r²SCAN gives Sn3Ru/a-ZrO2 (remark: a learned potential made the glass; this method failed a lab check: effective work function on HfO₂) an effective work function (EWF) of 4.27 eV.

r²SCAN gives crystalline Rh3Zr/a-HfO2 (remark: a learned potential made the glass; this method failed its lab check) an effective work function (EWF) of 4.366 eV.

r²SCAN gives crystalline Ti3MoC4/a-HfO2, with 4.5 interfacial O atoms per nm² (remark: a learned potential made the glass; this method failed its lab check) an effective work function (EWF) of 3.888 eV.

r²SCAN gives Pt3Si/a-Al2O3 (remark: a learned potential made the glass; this method failed a lab check: effective work function on HfO₂) an effective work function (EWF) of 5.05 eV.

r²SCAN gives crystalline Cr on amorphous HfO2 with 4.5 O/nm² between them (remark: a learned potential made the glass; this method failed its lab check) an effective work function (EWF) of 4.225 eV.

r²SCAN gives Ni3Ir/a-Al2O3 (remark: a learned potential made the glass; this method failed a lab check: effective work function on HfO₂) an effective work function (EWF) of 4.434 eV.

r²SCAN gives crystalline W3Mo/a-HfO2, with 2 interfacial O atoms per nm² (remark: a learned potential made the glass; this method failed its lab check) an effective work function (EWF) of 3.973 eV.

r²SCAN predicts that crystalline PdRu on amorphous ZrO2 (remark: a learned potential made the glass; this method failed its lab check) has an effective work function (EWF) of 4.777 eV.